DFT results

Within DFT-r2SCAN, WMnNi₆ (space group P4/mmm) is found to have a magnetic moment of 0.00 μB/formula unit.
Within r2SCAN+D4, CdI2-type zirconium(IV) selenide is found to have a magnetic moment of 0.00 μB/formula unit.
Within r2SCAN+rVV10, WVS2Te2 (space group P3m1) (remark: another spin order may be lower) is found to have a total magnetic moment of 0.91 μB/formula unit.
KLaHf2O6 (space group R3) was studied in DFT-r2SCAN, where its net moment per formula unit equals 0.00 μB.
Within r2SCAN+rVV10, Cd9Ga4Te11 (space group Pmm2) is found to have a magnetic moment per formula unit of 0.00 μB.
PbMoF₆ (space group R3̄m) was studied in OFR2 (remark: another spin order may be lower), where its net moment per formula unit equals 2.0 μB.
KCa6O6(O2) (space group P21/m) was studied in DFT-r2SCAN (remark: the magnetic order is undecided), where its total magnetic moment per formula unit equals 1.00 μB.
ZrPtSi (space group Pnma) was studied in DFT-r2SCAN, where its total spin moment equals 0.00 μB/formula unit.
Within DFT-r2SCAN, Mg₂Co₃O₆ (space group C2/m) is found to have a total spin moment per formula unit of 0.00 μB.
Within DFT-r2SCAN, La₃Ni₂Si₃ (space group Cmcm) is found to have a total magnetic moment of 0.00 μB/formula unit.
Ca₃Fe₂Si₃O₁₂ (space group Ia3̄d) was studied in r2SCAN+U+rVV10, where its total magnetic moment equals 0.00 μB per formula unit.
Na₃Co₂O₅ (space group P1̄) was studied in r2SCAN+U, where its net magnetic moment equals 0.00 μB/formula unit.
Sr₅Pa₅O₁₈ (space group P1̄) was studied in DFT-r2SCAN, where its total magnetic moment per formula unit equals 0.99 μB.
Cr₂CdC (space group R3m) was studied in HISS (remark: doubtful: the cell isn't fully relaxed; another spin order may be lower), where its total magnetic moment per formula unit equals 6.69 μB.
MgFeRu₄Ga₂ (space group P4/mmm) was studied in DFT-r2SCAN, where its magnetic moment equals 0.00 μB per formula unit.
Within HSE06+D3, Cd₄TeSe₃ (space group P4̄3m) is found to have a M_tot per f.u. of 0.00 Bohr magnetons.
SrThPd6 (space group P4/mmm) was studied in DFT-r2SCAN, where its magnetic moment equals 0.00 μB per formula unit.
Ti₂MoFe (space group P2/m) was studied in DFT-PBEsol, where its magnetic moment equals 0.00 μB per formula unit.
Ba₂Au₃Zn (space group Imm2) was studied in r2SCAN+rVV10, where its net magnetic moment equals 0.00 μB per formula unit.
Within DFT-r2SCAN, wurtzite manganese mononitride (remark: other calculations of this phase find no net moment) is found to have a net moment per formula unit of 2.14 μB.
Within r2SCAN+D3, Bi₂PtSe₂ (space group R3̄m) is found to have a magnetic moment of 0.00 μB per formula unit.
Within DFT-r2SCAN, LiIn₂AlF₆ (space group Fm3̄m) is found to have a magnetic moment of 0.00 μB/formula unit.
Within DFT-r2SCAN, YbFeON (space group Pca2₁) is found to have a net moment per formula unit of 0.00 μB.
Within DFT-PBEsol, LiCo₆Bi₄ (space group P6̄m2) (remark: another spin order may be lower) is found to have a total spin moment per formula unit of 4.24 μB.